Computed values

Cs₂InCrCl₆ in Fm3̄m was studied in r2SCAN+U+rVV10, where its ΔE to next VB (same spin) equals 0.74 eV.

Ti₃NO₂ in P3̄m1 was studied in PBEsol+DMFT, where its long-time d-shell moment in the paramagnet (maximum over sites) equals 0.418 μ_B, its largest equal-time local magnetic moment of any d shell equals 1.610 μ_B and its quasiparticle mass renormalisation equals 1.430.

CrRu₃Si₂ in P4/mmm was studied in DFT (r2SCAN), where its magnetic moment equals 0.00 Bohr magnetons per atom.

Hole transport in ZrTi₂Pt₄Sb₄ in I4̄2m was studied in r2SCAN with spin–orbit coupling (remark: The undoped crystal's own electrons and holes change the coefficient by 10 μV/K or more up to 10¹⁹ per cm³ at 900 K, and the second set's often at heavier doping and lower temperature too. Those values hang on the gap, and on giving electrons and holes the same relaxation time. HSE06 gives these bands a gap of 1.40 eV), where its Seebeck coefficient at 300 K and a carrier concentration of 1e+18 cm⁻³ equals 583 μV K⁻¹, its Seebeck coefficient at 300 K and a carrier concentration of 1e+19 cm⁻³ equals 387 μV K⁻¹, its Seebeck coefficient at 300 K and a carrier concentration of 1e+20 cm⁻³ equals 209 μV K⁻¹ and its Seebeck coefficient at 300 K and a carrier concentration of 1e+21 cm⁻³ equals 88 μV K⁻¹.

A pair made of a P dopant on a Ge site and a Ge vacancy in zinc-blende SiGe (ordered alloy structure) was studied in DFT (r2SCAN) (remark: P_Ge–v_Ge(+1) can rearrange into a lower defect; P_Ge–v_Ge(0) can rearrange into a lower defect; P_Ge–v_Ge can rearrange into a lower defect), where its (0/+1) charge transition level above the VBM equals 0.00 eV.

Within DFT-PBEsol, BaCo2GaAs in Cmme (no spin) is found to have a DOS near E_F (about ±0.4 eV) of 0.736 states/eV per atom and an energy relative to the ferromagnetically initialized state of 0.65 meV per Co atom.

Within DFT (r2SCAN), ZrTiSi4 in Amm2 is found to have a Zr 4d PDOS per atom integrated over occupied states of 3.4, a barycentre of the filled part of the Zr 4d band referenced to the Fermi energy of -3.01 eV, a Ti 3d PDOS per atom integrated over occupied states of 3.2, a barycentre of the filled part of the Ti 3d band referenced to the Fermi energy of -2.55 eV, a Si 3p PDOS per atom integrated over occupied states of 2.8 and a barycentre of the filled part of the Si 3p band referenced to the Fermi energy of -4.30 eV.

AuLi₃ in Pm3̄m was studied in hybrid DFT (HSE06) (remark: without LO-TO splitting), where its highest phonon wavenumber at q = 0 (without LO–TO splitting) equals 408 cm-1.

Within DFT (r2SCAN), monoclinic ZnSiO₃ pyroxene is found to have a mean phonon frequency ⟨ω⟩ for Zn atoms of 179 cm-1, a mean phonon frequency ⟨ω⟩ for Si atoms of 590 cm-1 and a mean phonon frequency ⟨ω⟩ for O atoms of 512 cm-1.

Nb2RhIrGe2 in Pm was studied in DFT (r2SCAN), where its ∂E_g/∂p equals -4.2 meV/GPa, its theoretical band gap volume deformation potential equals 0.84 eV, its theoretical dE_g^dir/d ln V equals 0.44 eV and its bulk modulus (K) equals 197 GPa.

Within DD-RSH-CAM, O vacancy in Ruddlesden-Popper Ba2ZrO4 in I4/mmm (site 4e at 0 0 0.16) (remark: further charges may be stable) is found to have a (+1/+2) charge transition level above the VBM of 3.75 eV, a (+1/+2) charge transition level below the CBM of 2.18 eV, a (0/+1) charge transition level above the VBM of 4.93 eV and a (0/+1) charge transition level below the CBM of 1.01 eV.

YRuRhB₂ in I4̄m2 was studied in DFT (r2SCAN) (remark: metallic, and in good metals electrons carry most of the heat), where its bulk/shear modulus ratio equals 1.55, its speed of longitudinal sound waves equals 5.70 km s⁻¹, its transverse wave speed c_T equals 3.36 km s⁻¹, its average speed of sound equals 3.72 km s⁻¹, its Debye characteristic temperature equals 458 K and its κ_min equals 1.2 W/m-K.